DFT results

Within a learned potential, harmonic, on a structure that the potential relaxed and DFT didn't, Al2TiO5 (space group C2/c) is found to have a lowest optical phonon at Γ (negative if imaginary) by a learned potential of 111 cm⁻¹, a highest phonon at Γ without the LO shift by a learned potential of 845 cm⁻¹, a lowest phonon among the waves that double the cell (negative if imaginary) by a learned potential of 82 cm⁻¹, a most imaginary phonon (negative, or 0 if there is none) by a learned potential of 0 cm⁻¹, a top of the phonon spectrum by a learned potential of 972 cm⁻¹ and a mean phonon frequency by a learned potential of 460 cm⁻¹.

Ca2Cu2Te3 (space group C2/m) was studied in PET-MAD, harmonic, on a structure that the potential relaxed and DFT didn't, where its lowest optical phonon at Γ (negative if imaginary) by a learned potential equals 5 cm⁻¹, its lowest phonon among the waves that double the cell (negative if imaginary) by a learned potential equals -27 cm⁻¹, its most imaginary phonon (negative, or 0 if there is none) by a learned potential equals -27 cm⁻¹ and its top of the phonon spectrum by a learned potential equals 244 cm⁻¹.